Crystal & Symmetry & Theory & Remark & Result \\
\hline
Hf2ZnSi & P21/m & PET-MAD-S 1.6 (machine-learned potential) & - & unit-cell volume (Z = 2) 140.8 Å³ \\
LaIrPd & Imma & PET-OMAD-S (machine-learned potential) & - & conventional cell volume 227.8 Å³; number of atoms in the cell 12; volume per atom 18.99 Å³ \\
Hg6S5Se & C222 & DFT-r2SCAN & - & unit cell volume 638.4 Å³; number of formula units Z 2; volume per atom 26.60 Å³ \\
CsSCN & Pnma & B3LYP & it relaxed far from the starting structure & volume of the unit cell 544.5 Å³; number of atoms in the cell 16 \\
BiSbSeTe$_2$ & P2/m & r²SCAN+D3(BJ) & - & volume of the unit cell (10 atoms) 319.9 Å³ \\
orthorhombic PtSi & Pnma & DFT-HSE06 & - & unit cell volume 119.4 Å³; number of atoms in the cell 8 \\
C3F6 & P-1 & DFT (LDA) & - & cell volume (Z = 2) 200.4 Å³ \\
CrF$_3$ (chromium fluoride) & R-3 & r²SCAN+U+rVV10 & - & unit-cell volume (hexagonal axes, 24 atoms) 297.6 Å³ \\
MoPt3P5 & Pca21 & r²SCAN+rVV10 & - & unit-cell volume 1122 Å³; number of atoms in the cell 72 \\
NaTa3O8 & P21/c & DFT-r2SCAN & - & cell volume 580.8 Å³; number of formula units Z 4 \\
BaThAt6 & R-3 & DFT-r2SCAN & - & unit-cell volume (hexagonal axes, Z = 3) 1291 Å³; volume per atom 53.78 Å³ \\
CaRu$_2$P$_2$ (calcium ruthenium phosphide) & I4/mmm & DFT-HSE06 & - & conventional cell volume 158.8 Å³; number of formula units Z 2; volume per atom 15.88 Å³ \\